Within PET-OMAD-S+D3(BJ) (machine-learned potential), calcium aluminum sulfide (CaAl2S4) (R-3m) is found to have a cell volume (hexagonal axes) of 440.6 Å³ and a number of atoms in the cell of 21.
Within PET-OMat-S (machine-learned potential), Nb2Mn3Al (Cmmm) is found to have a cell volume of 167.5 Å³ and a number of formula units Z of 2.
C2N2Te (Cmce) was studied in HSE06+D3, where its cell volume (40 atoms) equals 914.6 Å³.
AuSeO3 (P-1) was studied in r2SCAN+rVV10, where its cell volume (Z = 2) equals 161.7 Å³ and its volume per atom equals 16.17 Å³.
AlB2N3 (P3m1) was studied in DFT-r2SCAN, where its cell volume equals 44.37 Å³ and its number of atoms in the cell equals 6.
cadmium lead zinc oxide (CdPb2ZnO4) (Imm2) was studied in r2SCAN+rVV10, where its cell volume (16 atoms) equals 285.0 Å³.
Ti3As4 (I-43d) was studied in DFT-HSE06, where its cell volume (Z = 4) equals 463.9 Å³.
the Hf-Ti-V-Mo compound Hf3TiV6Mo4 (Cm) was studied in DFT-r2SCAN, where its cell volume (28 atoms) equals 442.1 Å³.
Pt2GeSi (Pmc2_1) was studied in DFT-PBE, where its cell volume equals 129.8 Å³, its number of formula units Z equals 2 and its volume per atom equals 16.22 Å³.
the Ba-Mg-Au compound BaMg2Au2 (I4/mmm) was studied in PET-OMAD-S (machine-learned potential), where its cell volume (10 atoms) equals 244.7 Å³.
Within DFT-r2SCAN, NdOsSi3 (I4mm) is found to have a cell volume of 178.9 Å³ and a number of atoms in the cell of 10.
Within DFT-PBE, ruthenium cobalt silicide (RuCoSi4) (R-3m) is found to have a cell volume (hexagonal axes) of 251.9 Å³, a number of atoms in the cell of 18 and a volume per atom of 14.00 Å³.
iron nickel arsenide (Fe3NiAs4) (P2_1/m) was studied in DFT-r2SCAN, where its cell volume equals 221.4 Å³ and its number of formula units Z equals 2.
Within r2SCAN+rVV10, bismuth chloride (BiCl3) (R-3) is found to have a cell volume (hexagonal axes, Z = 6) of 742.1 Å³ and a volume per atom of 30.92 Å³.
Within PET-MAD-S 1.6 (machine-learned potential), CsSnBr2I (Amm2) is found to have a cell volume of 422.2 Å³, a number of atoms in the cell of 10 and a volume per atom of 42.22 Å³.
scandium gallium nitride (Sc5Ga3N8) (R-3m) was studied in r2SCAN0, where its cell volume (hexagonal axes) equals 502.1 Å³ and its number of atoms in the cell equals 48.
Within DFT-r2SCAN, the Ba-Sr-In compound BaSrIn2 (Pmm2) is found to have a cell volume of 141.4 Å³, a number of atoms in the cell of 4 and a volume per atom of 35.35 Å³.
Within DFT-PBE, zinc blende HfC (F-43m) is found to have a cell volume of 129.2 Å³ and a number of atoms in the cell of 8.
cesium rubidium yttrium fluoride (Cs2RbYF6) (Fm-3m) was studied in DFT-HSE06, where its cell volume equals 921.2 Å³, its number of atoms in the cell equals 40 and its volume per atom equals 23.03 Å³.
Within r2SCAN+D3(BJ)-ATM, C24H12 (P21/c) is found to have a cell volume of 689.7 Å³ and a number of atoms in the cell of 72.
the Hf-Nb-Ru compound HfNb3Ru2 (P4/mmm) was studied in DFT-PBEsol, where its cell volume (6 atoms) equals 100.4 Å³ and its volume per atom equals 16.73 Å³.
CdHg2SeTe2 (P3m1) was studied in DFT-PBE, where its cell volume equals 206.9 Å³ and its number of atoms in the cell equals 6.
Sn2CSi (P2_1/m) was studied in DFT-r2SCAN, where its cell volume (Z = 2) equals 170.4 Å³.
Within PET-OMat-S (machine-learned potential), strontium cadmium oxide (SrCd3O4) (Pm-3m) is found to have a cell volume of 117.2 Å³ and a number of atoms in the cell of 8.
rubidium copper titanium sulfide (Rb2Cu2TiS4) (P4_2/mcm) was studied in revPBE, where its cell volume equals 449.1 Å³, its number of formula units Z equals 2 and its volume per atom equals 24.95 Å³.
Within DFT-r2SCAN, the Ba-Ca-Ga-Al compound BaCa2Ga2Al3 (P6_3/mmc) is found to have a cell volume (Z = 2) of 388.0 Å³.
the Y-Pd-Cu compound YPdCu2 (Fm-3m) was studied in DFT-PBEsol, where its cell volume equals 256.3 Å³ and its number of formula units Z equals 4.
Within r2SCAN+rVV10, thallium yttrium indium iodide (Tl2YInI6) (R3) is found to have a cell volume (hexagonal axes, 30 atoms) of 1332 Å³.
Within GFN1-xTB (tight binding), Co3PdSi4 (R3) is found to have a cell volume (hexagonal axes) of 294.8 Å³ and a number of atoms in the cell of 24.
RuSi3O8 (Immm) was studied in SevenNet-l3i5 (machine-learned potential), where its cell volume (24 atoms) equals 212.4 Å³.
Within r2SCAN+D3(BJ), Ag6Cu3Al2Sn4 (C2/m) is found to have a cell volume of 558.6 Å³, a number of formula units Z of 2 and a volume per atom of 18.62 Å³.
Within DFT-r2SCAN, the Pt-Pd-Al compound Pt4Pd3Al (I4/mmm) is found to have a cell volume (16 atoms) of 237.5 Å³.